With PET-OMat-S+D3(BJ) (machine-learned potential), we obtain for RbAlSi [P6_3/mmc] a unit cell volume of 177.8 Å³, a number of atoms in the cell of 6 and a volume per atom of 29.64 Å³.

Calculations on GaMoO3 [R32] with r2SCAN+U yield a volume of the conventional unit cell (hexagonal axes, Z = 12) of 648.0 Å³.

With r2SCAN, we obtain for LaPd4Bi [F-43m] a volume of the unit cell of 468.5 Å³ and a number of atoms in the cell of 24.

Calculations on Hf3Co4Ge4 [Immm] with SevenNet-l3i5 (machine-learned potential) yield a volume of the conventional unit cell (Z = 2) of 327.4 Å³.

Calculations on Y3RhGa3Si2 [P-62m] with SOGGA yield a conventional cell volume (Z = 1) of 165.5 Å³.

Calculations on Pb2SnBr6 [R-3m] with LDA yield a volume of the conventional unit cell (hexagonal axes) of 870.4 Å³ and a number of atoms in the cell of 27.

Calculations on La3Au2 [I4/mmm] with PBEsol yield a unit-cell volume (10 atoms) of 270.5 Å³.

With r2SCAN, we obtain for Fe3Ni13 [Amm2] a unit cell volume (Z = 2) of 344.6 Å³.

Calculations on diamond cubic Si [Fd-3m] with PET-OMat-S (machine-learned potential) yield a conventional cell volume of 163.3 Å³, a number of atoms in the cell of 8 and a volume per atom of 20.42 Å³.

With optPBE-vdW, we obtain for SrMgAuGe2 [I-4m2] a volume of the unit cell (Z = 2) of 224.6 Å³ and a volume per atom of 22.46 Å³.

Calculations on Mg2CoO3 [P-3m1] with PBEsol yield a unit-cell volume (Z = 1) of 55.38 Å³ and a volume per atom of 9.230 Å³.

With PET-OMat-S (machine-learned potential), we obtain for Cu2GeSe3 [Cc] a volume of the unit cell of 535.1 Å³, a number of formula units Z of 4 and a volume per atom of 22.30 Å³.

Calculations on Na6CS [Pmmm] with PET-MAD-S 1.6 (machine-learned potential) yield a unit cell volume of 209.9 Å³ and a number of formula units Z of 1.

Calculations on Hg4S3Te [R3m] with LDA yield a volume of the unit cell (hexagonal axes) of 653.0 Å³ and a number of formula units Z of 3.

Calculations on AgMg2GaTe4 [I-42m] with HSE06 yield a volume of the conventional unit cell of 517.1 Å³ and a number of formula units Z of 2.

Calculations on FeAl31Bi16Sb16 [C2] with r2SCAN+rVV10 yield a unit cell volume of 3894 Å³ and a number of formula units Z of 2.

Calculations on Sc3AlN4 [C2/m] with MACE-MPA-0 (machine-learned potential) yield a volume of the unit cell of 172.3 Å³, a number of formula units Z of 2 and a volume per atom of 10.77 Å³.

Calculations on Lu2ScCd9 [P-3m1] with PET-MAD-S 1.6 (machine-learned potential) yield a unit cell volume (12 atoms) of 266.8 Å³.

Calculations on PtNi6 [R-3m] with PBEsol yield a volume of the conventional unit cell (hexagonal axes) of 237.7 Å³, a number of atoms in the cell of 21 and a volume per atom of 11.32 Å³.

With PET-OMAD-S (machine-learned potential), we obtain for NiRu7 [P-6m2] a cell volume of 104.1 Å³, a number of atoms in the cell of 8 and a volume per atom of 13.01 Å³.

With r2SCAN+U, we obtain for CuGa2O4 [I4_1/amd] a unit-cell volume (Z = 4) of 285.9 Å³.

Calculations on HfPtTe4 [P2/m] with LDA yield a cell volume V of 160.0 Å³, a number of formula units Z of 1 and a volume per atom of 26.67 Å³.

Calculations on HfSiO4 [F-43m] with PBE yield a volume of the conventional unit cell (24 atoms) of 560.4 Å³.

With optPBE-vdW, we obtain for Rb2CrH5 [P4/mmm] (remark: not the ground state) a volume of the conventional unit cell of 145.9 Å³ and a number of formula units Z of 1.

With N12, we obtain for AgCu2GaTe4 [I-42m] a conventional cell volume of 435.1 Å³ and a number of atoms in the cell of 16.

With WC, we obtain for LaIr2 [Fd-3m] a unit-cell volume of 449.0 Å³ and a number of formula units Z of 8.

Calculations on NbMnGe [P-62m] with MACE-MPA-0 (machine-learned potential) yield a unit cell volume of 134.7 Å³ and a number of atoms in the cell of 9.

Calculations on Pb5HgSe3Te3 [P3m1] with PBEsol0 yield a conventional cell volume of 355.3 Å³ and a number of atoms in the cell of 12.

With r2SCAN+U, we obtain for Mn5Sb2F30 [P-1] a unit cell volume of 461.4 Å³ and a number of atoms in the cell of 37.

Calculations on PdNi5Al6 [C2/m] with vdW-DF yield a unit-cell volume (Z = 2) of 311.6 Å³ and a volume per atom of 12.98 Å³.

Calculations on TiVGe2Si2 [C2] with PET-OMat-S (machine-learned potential) yield a cell volume V (Z = 2) of 173.5 Å³ and a volume per atom of 14.46 Å³.

With PET-MAD-S 1.6+D3(BJ) (machine-learned potential), we obtain for W2SSe3 [C2/m] a cell volume V of 482.9 Å³, a number of formula units Z of 4 and a volume per atom of 20.12 Å³.